Calculated properties

Calculations on VMo2TaS8 (P3m1) with PBEsol+DMFT yield an electronic heat capacity coefficient γ of 18.89 mJ/(mol K²).
With r2SCAN, we obtain for ZrCo3Si2 (P6/mmm) an energy above hull of 41 meV/atom, a cohesive energy of 5.45 eV/atom, a states at Fermi level of 0.45 per eV per atom, an unenhanced Sommerfeld coefficient of 6.36 mJ/(mol K²) and a density of 7.14 g/cm³.
With PET-OMAD-S (machine-learned potential), we obtain for GaAl2P3 (C222, no. 21) a lowest optical phonon at the zone centre (negative if imaginary) of 98.40 cm⁻¹, a mean linear thermal expansion coefficient at 300 K of 3.386 10⁻⁶/K, a mean Grüneisen parameter at 300 K of 0.480, a heat capacity at constant pressure at 300 K of 126.96 J/(mol K) and an entropy at 298.15 K of 139.92 J/(mol K).
Calculations on RhTh4Te2Se (P2/m, no. 10) with r²SCAN+rVV10 yield an energy above hull of 0.0 meV/atom, a cohesive energy of 6.20 eV/atom, a states at Fermi level of 0.63 per eV per atom, an unenhanced Sommerfeld coefficient of 11.92 mJ/(mol K²), a density of 9.78 g/cm³ and a formation energy with spin-orbit coupling of -1.325 eV/atom.
Calculations on HfVPb3S10 (P3m1, no. 156) (on the lattice of HfVSn3S10) with PBEsol+DMFT yield an electronic heat capacity coefficient γ of 60.84 mJ/(mol K²).
Calculations on MgCo6Zn6 (Immm) with r2SCAN yield an energy above hull of 48 meV/atom, a cohesive energy of 3.02 eV/atom, a states at Fermi level of 0.39 per eV per atom, an unenhanced Sommerfeld coefficient of 12.0 mJ/(mol K²) and a density of 7.47 g/cm³.
With r2SCAN, we obtain for TiPdGe (P-62m, no. 189) an energy above hull of 30 meV/atom, a cohesive energy of 4.93 eV/atom, a states at Fermi level of 0.36 per eV per atom, an unenhanced Sommerfeld coefficient of 2.55 mJ/(mol K²) and a density of 8.08 g/cm³.
Calculations on HfTi3CN3 (Pm-3m, no. 221) (on the lattice of HfZr3CN3) with PBEsol+DMFT yield an electronic heat capacity coefficient γ of 10.264 mJ/(mol K²).
With PBEsol+DMFT, we obtain for ScHfIrCo (F-43m) (-1% biaxial strain in the (110) plane) an electronic heat capacity coefficient γ of 14.004 mJ/(mol K²).
Calculations on CaIn2Sn6 (C2/m, no. 12) with r2SCAN yield an energy above hull of 142 meV/atom, a cohesive energy of 2.99 eV/atom, a states at Fermi level of 0.44 per eV per atom, an unenhanced Sommerfeld coefficient of 9.27 mJ/(mol K²), a density of 6.61 g/cm³ and a formation energy with spin-orbit coupling of -0.056 eV/atom.
With r2SCAN, we obtain for BaMnAsF (P4/nmm, no. 129) a vibrational entropy (50 K) of 15.2 J/(mol K), a vibrational entropy (100 K) of 48.0 J/(mol K), a vibrational entropy (200 K) of 102.0 J/(mol K), a vibrational entropy (298 K) of 138.8 J/(mol K), a vibrational entropy (600 K) of 206.4 J/(mol K) and a vibrational entropy (1000 K) of 256.8 J/(mol K).
Calculations on Ba2Pt4AuSn3 (P-4m2, no. 115) with r2SCAN yield an energy above hull of 41 meV/atom, a cohesive energy of 4.77 eV/atom, a states at Fermi level of 0.49 per eV per atom, an unenhanced Sommerfeld coefficient of 11.4 mJ/(mol K²), a density of 11.14 g/cm³ and a formation energy with spin-orbit coupling of -0.733 eV/atom.
With PBEsol+DMFT, we obtain for Co5Cu (P-6m2, no. 187) an electronic heat capacity coefficient γ of 67.14 mJ/(mol K²).
Calculations on Sc2YN3 (P21/m) with r2SCAN yield a lowest optical phonon at the zone centre (negative if imaginary) of 142.8 cm⁻¹, a mean linear thermal expansion coefficient at 300 K of 8.177 10⁻⁶/K, a mean Grüneisen parameter at 300 K of 1.815, a heat capacity at constant pressure at 300 K of 119.22 J/(mol K) and an entropy at 298.15 K of 105.54 J/(mol K).
With r2SCAN, we obtain for La2Mg2Co15 (R-3m, no. 166) an energy above hull of 89 meV/atom, a cohesive energy of 4.27 eV/atom, a states at Fermi level of 0.81 per eV per atom, an unenhanced Sommerfeld coefficient of 36.1 mJ/(mol K²) and a density of 7.70 g/cm³.
Calculations on HfNbCPb (P-3m1, no. 164) with PBEsol+DMFT yield an electronic heat capacity coefficient γ of 3.788 mJ/(mol K²).